Calculated properties

compound & space group & system & functional & remark & result \\
\hline
Cu2InAlTe4 & I-42m & - & DFT-HSE06 & - & orientationally averaged effective hole mass (harmonic average) 0.248 m0 \\
TiZnCu$_2$Se$_4$ & I-42m & - & DFT-PBEsol & - & orientationally averaged effective hole mass (harmonic average) 1.710 m0 \\
CdNa$_2$SiS$_2$Se$_2$ & Fmm2 & - & DFT (LDA) & doubtful & orientationally averaged effective hole mass (harmonic average) 0.898 m0 \\
ordered Sc$_2$S$_{0.5}$Se$_{0.5}$Te$_2$ & Pm & - & LAK & - & orientationally averaged effective hole mass (harmonic average) 0.323 m0 \\
Cd4SbAsI2 & I-4 & - & DFT (LDA) & - & orientationally averaged effective hole mass (harmonic average) 0.535 m0; ΔH$_{mix}$ relative to Cd$_2$AsI (I-42d) and Cd$_2$SbI (I-42d) 1.334 meV atom⁻¹ \\
Nb$_2$Ca$_3$O$_8$ & C2/m & - & r2SCAN+D3(BJ)-ATM & - & orientationally averaged effective hole mass (harmonic average) 1.744 m0 \\
ScInN2 & Pmmn & - & DFT-PBEsol & - & orientationally averaged effective hole mass (harmonic average) 0.566 m0; VRH shear modulus G 114.2 GPa; Hill-averaged Young's modulus 286.4 GPa; ν$_H$ 0.254; polycrystalline P-wave velocity 7.252 km/s \\
PbGeI$_4$ & C2/m & two-dimensional crystal, 4 layers & r2SCAN+rVV10 & doubtful & orientationally averaged effective hole mass (harmonic average) 1.488 m0 \\
ordered Cd$_{0.5}$Zn$_{0.5}$SiAs$_2$ & I-4 & - & WC & - & orientationally averaged effective hole mass (harmonic average) 0.138 m0 \\
ordered Li$_3$Pb$_2$Ta$_{0.5}$Nb$_{0.5}$N$_4$ & C2 & - & rMGGAC & - & orientationally averaged effective hole mass (harmonic average) 0.815 m0 \\
YOBr & P4/nmm & - & vdW-DF-cx & doubtful: it relaxed to a cell whose proportions differ from the given one's by over 8% & orientationally averaged effective hole mass (harmonic average) 1.138 m0 \\
HfPoSe$_4$ & P2/m & - & DFT (LDA) & doubtful & orientationally averaged effective hole mass (harmonic average) 0.393 m0 \\
Zn$_2$CdBe$_3$Te$_6$ & P3m1 & - & DFT-PBEsol & - & orientationally averaged effective hole mass (harmonic average) 0.358 m0; VRH shear modulus G 26.24 GPa; Hill-averaged Young's modulus 67.35 GPa; elastic stiffness coefficient c$_{11}$ 86.28 GPa; elastic stiffness coefficient c$_{12}$ 33.88 GPa \\
ordered Cd$_{0.2}$Mg$_{0.2}$Zn$_{0.6}$S$_{0.4}$Te$_{0.6}$ & Cm & - & r2SCAN+rVV10 & doubtful & orientationally averaged effective hole mass (harmonic average) 0.299 m0 \\
Zn$_3$PbTe$_4$ & R3m & - & DFT-PBEsol & - & orientationally averaged effective hole mass (harmonic average) 0.411 m0 \\
ordered Mg$_{0.5}$Zn$_{0.5}$S & P3m1 & 1 + 1 superlattice & r2SCAN+rVV10 & - & orientationally averaged effective hole mass (harmonic average) 0.544 m0 \\
GaTaO4 & Cmmm & - & rSCAN & - & orientationally averaged effective hole mass (harmonic average) 1.737 m0 \\
LaAgSe$_2$ & R-3m & - & WC & doubtful & orientationally averaged effective hole mass (harmonic average) 0.511 m0 \\
LiTeO3F & C2/m & - & DFT-r2SCAN & doubtful & orientationally averaged effective hole mass (harmonic average) 4.380 m0 \\
MnMg$_2$Se$_3$ & Imm2 & - & DFT (LDA) & not the ground state & orientationally averaged effective hole mass (harmonic average) 0.881 m0; largest atomic spin magnetic moment 4.585 μ_B \\
Zn2SnGeN4 & I-4 & - & DFT (LDA) & - & orientationally averaged effective hole mass (harmonic average) 0.271 m0 \\
Rb2SO2F4 & I4/mmm & - & DFT (LDA) & doubtful & orientationally averaged effective hole mass (harmonic average) 6.149 m0 \\
Zn$_3$MgHg$_2$S$_6$ & Pm & - & DFT-r2SCAN & - & orientationally averaged effective hole mass (harmonic average) 0.437 m0 \\
Mg$_3$PCl$_3$ & Pm-3m & - & GLLB-SC & doubtful & orientationally averaged effective hole mass (harmonic average) 0.773 m0 \\